Ba4SbIBr2 (P2/m) / r2SCAN+rVV10 / volume of the conventional unit cell (Z = 1) 314.6 Å³
double perovskite Ba2GdNbO6 (I4/m) / r2SCAN+D3 / volume of the conventional unit cell 304.6 Å³ / number of formula units Z 2
ordered WSe1.25Te0.75 (Cm) / PBE+D3(BJ) / volume of the conventional unit cell 515.7 Å³ / number of atoms in the cell 24
BaSc2Sb2 (I4/mmm) / r2SCAN+rVV10 / volume of the conventional unit cell (Z = 2) 309.8 Å³